Computed values

r2SCAN+D3(BJ) run on S₂Se₂TaW [P3m1, trigonal] finished: unit cell volume (Z = 2) = 239.7 Å³
GGA-PBEsol run on KNdTe₂ [R-3m, rhombohedral] finished: volume of the conventional unit cell (hexagonal axes, 12 atoms) = 433.7 Å³
r2SCAN+rVV10 run on AgBr₅HgRb₂ [Cmc2₁, orthorhombic] finished: conventional cell volume = 1146 Å³, number of atoms in the cell = 36
vdW-DF-cx run on 1T-PdTe₂ finished: conventional cell volume (Z = 1) = 72.42 Å³
GGA-PBEsol run on C₂Si₁₃Sn [P-42m, tetragonal] finished: volume of the conventional unit cell = 285.5 Å³, number of atoms in the cell = 16, volume per atom = 17.84 Å³
PET-MAD-S 1.6 (machine-learned potential) run on Sc₆SeTe₂ [C2/m, monoclinic] finished: volume of the unit cell = 411.1 Å³, number of atoms in the cell = 18
optB86b-vdW run on Ag₄Ga₃MgSr₂ [P-4m2, tetragonal] finished: unit cell volume (Z = 1) = 222.6 Å³
GGA-PBEsol run on AlInSb₂ [R3m, rhombohedral] finished: volume of the conventional unit cell (hexagonal axes, 12 atoms) = 382.5 Å³, volume per atom = 31.88 Å³
r²SCAN run on B₄Nb₃ [Immm, orthorhombic] finished: unit cell volume (Z = 2) = 146.4 Å³
r2SCAN+rVV10 run on AgBiCaSr [F-43m, cubic] finished: cell volume = 472.5 Å³, number of formula units Z = 4
GGA-PBEsol run on TiNbRu3Al [Amm2] finished: unit-cell volume = 171.5 Å³, number of atoms in the cell = 12
GGA-PBEsol run on hcp Re [P63/mmc] finished: volume of the conventional unit cell = 29.11 Å³, number of atoms in the cell = 2